We ran a learned potential, quasi-harmonic to first order, at constant pressure, on a structure that the potential relaxed and DFT didn't on Al3Os2Re2 [I4/mmm, no. 139] and found that its heat capacity at constant pressure at 300 K by a learned potential is 157.5 J/(mol K).
When SnTi [I4/mmm, no. 139] is calculated with PBEsol+DMFT, the electronic heat capacity coefficient γ is 6.738 mJ/(mol K²).
We ran DFT-r2SCAN on Ca8RhAu2 [C2/m] and found that its energy above hull is 59 meV/atom, its cohesive energy is 3.05 eV/atom, its states at Fermi level is 0.71 per eV per atom, its unenhanced Sommerfeld coefficient is 18.5 mJ/(mol K²), its density is 3.77 g/cm³ and its formation energy with spin-orbit coupling is -0.422 eV/atom.
We ran DFT-r2SCAN on Mg4RbTl5 [P4/mmm, no. 123] and found that its energy above hull is 23 meV/atom, its cohesive energy is 1.87 eV/atom, its states at Fermi level is 0.34 per eV per atom, its unenhanced Sommerfeld coefficient is 8.0 mJ/(mol K²), its density is 7.49 g/cm³ and its formation energy with spin-orbit coupling is -0.102 eV/atom.
We ran PBEsol+DMFT on C2CrMo2N2Ti [P-3m1, no. 164] (superlattice with a 2 + 2 repeat) and found that its electronic heat capacity coefficient γ is 13.640 mJ/(mol K²).
We ran PBEsol+DMFT on Ir2VZn [P4/mmm, no. 123] (at 2 GPa) and found that its electronic heat capacity coefficient γ is 9.436 mJ/(mol K²).
When Au8Zn2Ga [C2/m] is calculated with DFT-r2SCAN, the energy above hull is 24 meV/atom, the cohesive energy is 3.14 eV/atom, the states at Fermi level is 0.26 per eV per atom, the unenhanced Sommerfeld coefficient is 6.6 mJ/(mol K²), the density is 15.77 g/cm³ and the formation energy with spin-orbit coupling is -0.130 eV/atom.
We ran r²SCAN+U on MgNiO4Rh [Imma, no. 74] and found that its energy above hull is 50 meV/atom, its states at Fermi level is 0.42 per eV per atom, its unenhanced Sommerfeld coefficient is 6.93 mJ/(mol K²) and its density is 5.52 g/cm³.
When Co2GeZn2 [P4/mbm, no. 127] is calculated with DFT-r2SCAN, the energy above hull is 134 meV/atom, the cohesive energy is 3.20 eV/atom, the states at Fermi level is 0.64 per eV per atom, the unenhanced Sommerfeld coefficient is 7.50 mJ/(mol K²) and the density is 8.08 g/cm³.
We ran r²SCAN+U on MnO6Sr2Ti [P4/mmm, no. 123] and found that its vibrational entropy (50 K) is 10 J/(mol K), its vibrational entropy (100 K) is 47 J/(mol K), its vibrational entropy (200 K) is 131 J/(mol K), its vibrational entropy (298 K) is 203 J/(mol K), its vibrational entropy (600 K) is 356 J/(mol K) and its vibrational entropy (1000 K) is 478 J/(mol K).
We ran r²SCAN+rVV10 on As3La8Se5 [R-3m, no. 166] and found that its energy above hull is 1 meV/atom, its cohesive energy is 5.69 eV/atom, its states at Fermi level is 0.36 per eV per atom, its unenhanced Sommerfeld coefficient is 13.4 mJ/(mol K²) and its density is 6.27 g/cm³.
We ran DFT-r2SCAN on AuGeS [Pca21, no. 29] and found that its energy above hull is 67 meV/atom, its cohesive energy is 3.55 eV/atom, its states at Fermi level is 0.29 per eV per atom, its unenhanced Sommerfeld coefficient is 2.04 mJ/(mol K²), its density is 8.47 g/cm³ and its formation energy with spin-orbit coupling is -0.145 eV/atom.
When Ir3Mn2Zn [P4/mmm, no. 123] is calculated with PBEsol+DMFT (remark: not the ground state), the electronic heat capacity coefficient γ is 33.342 mJ/(mol K²).
We ran PET-OMAD-S (machine-learned potential) on InTi2 [P63/mmc, no. 194] and found that its lowest optical phonon at the zone centre (negative if imaginary) is 48.90 cm⁻¹, its mean linear thermal expansion coefficient at 300 K is 9.261 10⁻⁶/K, its thermal expansion coefficient across the c axis at 300 K is 9.158 10⁻⁶/K, its thermal expansion coefficient along the c axis at 300 K is 9.466 10⁻⁶/K, its mean Grüneisen parameter at 300 K is 1.342 and its heat capacity at constant pressure at 300 K is 71.10 J/(mol K).
We ran r²SCAN+rVV10, quasi-harmonic to first order, at constant pressure, with the electrons' part, if any on AsCuGeTe [R3m, no. 160] and found that its heat capacity at constant pressure at 300 K by r2SCAN is 96.4 J/(mol K).
We ran DFT-r2SCAN on BiH3Pu3 [Pm-3n, no. 223] and found that its energy above hull is 30 meV/atom, its cohesive energy is 3.36 eV/atom, its states at Fermi level is 0.99 per eV per atom, its unenhanced Sommerfeld coefficient is 16.38 mJ/(mol K²), its density is 12.09 g/cm³ and its formation energy with spin-orbit coupling is -0.590 eV/atom.